formula, symmetry, case, functional, result, experiment
LuAl, Pbcm, -, r2SCAN, convex hull distance ΔE_hull 0.0 meV atom⁻¹; cohesive energy 4.41 eV/atom; density of states at the Fermi level 0.71 per eV per atom; unrenormalised electronic heat capacity coefficient 3.32 mJ/(mol K²); crystal density 7.70 g/cm3, -
monoclinic NiCo2Se4 (001), -, d_slab = 5.3 Å, PBEsol+DMFT, coefficient of the T-linear term in the electronic heat capacity 22.603 mJ/(mol K²), -
Nb4Fe5Ge, P4/mmm, -, PBEsol+DMFT, coefficient of the T-linear term in the electronic heat capacity 102.7 mJ/(mol K²), -
Y2RhZn, P4/mmm, -, r2SCAN, convex hull distance ΔE_hull 20 meV atom⁻¹; cohesive energy 4.42 eV/atom; density of states at the Fermi level 0.60 per eV per atom; unrenormalised electronic heat capacity coefficient 5.68 mJ/(mol K²); crystal density 6.75 g/cm3, -
NiAuGa4, P4/mmm, -, r2SCAN, convex hull distance ΔE_hull 9 meV atom⁻¹; cohesive energy 3.53 eV/atom; density of states at the Fermi level 0.32 per eV per atom; unrenormalised electronic heat capacity coefficient 4.56 mJ/(mol K²); crystal density 8.86 g/cm3; formation energy with SOC -0.298 eV/atom, -
Cr5Rh6Ge, Immm, -, r2SCAN, convex hull distance ΔE_hull 0.0 meV atom⁻¹; cohesive energy 4.75 eV/atom; density of states at the Fermi level 0.74 per eV per atom; unrenormalised electronic heat capacity coefficient 21.0 mJ/(mol K²); crystal density 9.65 g/cm3, -
Ti2Zn5Si, Pbam, -, r2SCAN, convex hull distance ΔE_hull 0.0 meV atom⁻¹; cohesive energy 3.01 eV/atom; density of states at the Fermi level 0.37 per eV per atom; unrenormalised electronic heat capacity coefficient 6.96 mJ/(mol K²); crystal density 6.56 g/cm3, -
Re2P, Pnma, -, r2SCAN, convex hull distance ΔE_hull 0.0 meV atom⁻¹; cohesive energy 6.46 eV/atom; density of states at the Fermi level 0.42 per eV per atom; unrenormalised electronic heat capacity coefficient 2.97 mJ/(mol K²); crystal density 16.37 g/cm3; formation energy with SOC -0.270 eV/atom, density = 16.4 g/cm³ (X-ray)
BaAu2SiS4, I222, -, r²SCAN+rVV10, "constant-volume heat capacity (Cv, 50 K) 72.0 J/(mol K); constant-volume heat capacity (Cv, 100 K) 114.4 J/(mol K); constant-volume heat capacity (Cv, 200 K) 160.0 J/(mol K); constant-volume heat capacity (Cv, 298 K) 178.4 J/(mol K); constant-volume heat capacity (Cv, 600 K) 193.6 J/(mol K); constant-volume heat capacity (Cv, 1000 K) 197.6 J/(mol K)", -
CaIrFeGe2, F222, -, PBEsol+DMFT, coefficient of the T-linear term in the electronic heat capacity 26.250 mJ/(mol K²), -
Ta3Cr8Al, P3m1, -, r2SCAN, convex hull distance ΔE_hull 148 meV atom⁻¹; cohesive energy 4.54 eV/atom; density of states at the Fermi level 0.51 per eV per atom; unrenormalised electronic heat capacity coefficient 14.4 mJ/(mol K²); crystal density 10.18 g/cm3; formation energy with SOC 0.068 eV/atom, -
FeZr3F15, R-3c, -, r²SCAN+U, "constant-volume heat capacity (Cv, 50 K) 51 J/(mol K); constant-volume heat capacity (Cv, 100 K) 165 J/(mol K); constant-volume heat capacity (Cv, 200 K) 323 J/(mol K); constant-volume heat capacity (Cv, 298 K) 391 J/(mol K); constant-volume heat capacity (Cv, 600 K) 450 J/(mol K); constant-volume heat capacity (Cv, 1000 K) 466 J/(mol K)", -
Sr5Mg4Ga, P4/mmm, -, r2SCAN, convex hull distance ΔE_hull 54 meV atom⁻¹; cohesive energy 1.98 eV/atom; density of states at the Fermi level 0.80 per eV per atom; unrenormalised electronic heat capacity coefficient 18.8 mJ/(mol K²); crystal density 2.86 g/cm3, -
LaPdScS3, P21/m, -, r2SCAN, convex hull distance ΔE_hull 70 meV atom⁻¹; cohesive energy 5.41 eV/atom; density of states at the Fermi level 0.10 per eV per atom; unrenormalised electronic heat capacity coefficient 1.38 mJ/(mol K²); crystal density 5.28 g/cm3, -
V2WCr, F-43m, -, r2SCAN, convex hull distance ΔE_hull 58 meV atom⁻¹; cohesive energy 5.19 eV/atom; density of states at the Fermi level 0.97 per eV per atom; unrenormalised electronic heat capacity coefficient 9.20 mJ/(mol K²); crystal density 10.5 g/cm3; formation energy with SOC 0.020 eV/atom, -
TiSn2S2Te2Se2, C2/m, -, PBEsol+DMFT, coefficient of the T-linear term in the electronic heat capacity 7.452 mJ/(mol K²), -
FeAlSn, I4mm, (001)-plane biaxial strain: +2.25%, PBEsol+DMFT, coefficient of the T-linear term in the electronic heat capacity 37.65 mJ/(mol K²), -
Rb4H3Cl, Pm-3m, -, PET-OMAD-S (machine-learned potential), mean linear expansion coefficient α at 300 K 32.85 10⁻⁶/K; Gruneisen gamma at 300 K 1.028; isobaric heat capacity C_p at T = 300 K 177.52 J/(mol K); S(298.15 K) 301.84 J/(mol K), -
BiAlSe2F4, P1, -, "PET-MAD, harmonic, on a structure that the potential relaxed and DFT didn't", edge ratio ν_high/ν_low of the lowest-lying vibrational band gap predicted by an ML potential (1 for a gapless spectrum) 1.03; MLIP zero-point energy E_ZPE 48.0 meV atom⁻¹; vibrational entropy at 298 K from a machine-learning potential 235.2 J/(mol K), -
Cs3Rb3AlF8, R-3m, -, r2SCAN, convex hull distance ΔE_hull 49 meV atom⁻¹; cohesive energy 4.00 eV/atom; density of states at the Fermi level 0.10 per eV per atom; unrenormalised electronic heat capacity coefficient 3.6 mJ/(mol K²); crystal density 3.78 g/cm3, -
ThFe4Al8, I4/mmm, -, r2SCAN, convex hull distance ΔE_hull 0.0 meV atom⁻¹; cohesive energy 4.46 eV/atom; density of states at the Fermi level 0.49 per eV per atom; unrenormalised electronic heat capacity coefficient 14.9 mJ/(mol K²); crystal density 5.69 g/cm3; formation energy with SOC -0.356 eV/atom, -
Pd2Si3, P63/mmc, "ε_[0001] = +2.4%, uniaxial", PBEsol+DMFT, coefficient of the T-linear term in the electronic heat capacity 3.485 mJ/(mol K²), -
ScHf2N3, P-3m1, -, "PET-MAD, by thermodynamic integration", T_m (universal MLIP) 3357 K; latent heat of fusion (universal MLIP) 371.4 kJ/mol; volume change on fusion calculated with a universal interatomic potential 25.4 %, -
Sc2CoAg, P4/mmm, at 3 GPa, PBEsol+DMFT, coefficient of the T-linear term in the electronic heat capacity 11.196 mJ/(mol K²), -
FeAu8, I4/mmm, -, r2SCAN, convex hull distance ΔE_hull 43 meV atom⁻¹; cohesive energy 3.52 eV/atom; density of states at the Fermi level 0.40 per eV per atom; unrenormalised electronic heat capacity coefficient 8.46 mJ/(mol K²); crystal density 17.56 g/cm3; formation energy with SOC 0.037 eV/atom, -
Mn3InSb5, P6/mmm, -, r2SCAN, convex hull distance ΔE_hull 208 meV atom⁻¹; cohesive energy 2.76 eV/atom; density of states at the Fermi level 0.47 per eV per atom; unrenormalised electronic heat capacity coefficient 9.99 mJ/(mol K²); crystal density 6.70 g/cm3; formation energy with SOC -0.002 eV/atom, -
La2Rh3Ge (10-10), P63/mmc, d_slab = 4.9 Å, PBEsol+DMFT, coefficient of the T-linear term in the electronic heat capacity 24.876 mJ/(mol K²), -
MgZnTi2O6, R3, -, r2SCAN, "constant-volume heat capacity (Cv, 50 K) 16 J/(mol K); constant-volume heat capacity (Cv, 100 K) 62 J/(mol K); constant-volume heat capacity (Cv, 200 K) 142 J/(mol K); constant-volume heat capacity (Cv, 298 K) 186 J/(mol K); constant-volume heat capacity (Cv, 600 K) 230 J/(mol K); constant-volume heat capacity (Cv, 1000 K) 242 J/(mol K)", -
Sc2Ni2Ga, Cmmm, -, r2SCAN, convex hull distance ΔE_hull 51 meV atom⁻¹; cohesive energy 4.60 eV/atom; density of states at the Fermi level 0.56 per eV per atom; unrenormalised electronic heat capacity coefficient 6.55 mJ/(mol K²); crystal density 5.74 g/cm3, -
Cs2SnI6, Fm-3m, -, r²SCAN+rVV10, "constant-volume heat capacity (Cv, 50 K) 162.0 J/(mol K); constant-volume heat capacity (Cv, 100 K) 202.5 J/(mol K); constant-volume heat capacity (Cv, 200 K) 218.7 J/(mol K); constant-volume heat capacity (Cv, 298 K) 221.4 J/(mol K); constant-volume heat capacity (Cv, 600 K) 224.1 J/(mol K); constant-volume heat capacity (Cv, 1000 K) 224.1 J/(mol K)", -
SnTe3, P4/mmm, -, PBEsol, S(298.15 K) 201.28 J/(mol K), -
Hf2ZrMn, P4/mmm, -, r2SCAN, convex hull distance ΔE_hull 102 meV atom⁻¹; cohesive energy 5.39 eV/atom; density of states at the Fermi level 0.97 per eV per atom; unrenormalised electronic heat capacity coefficient 9.12 mJ/(mol K²); crystal density 10.16 g/cm3; formation energy with SOC 0.013 eV/atom, -